Calculated properties

Task: estimate the HSE result for orthorhombic Sr2LaCu3O7 (Pmmm).
Answer: theoretical band gap 0.00 eV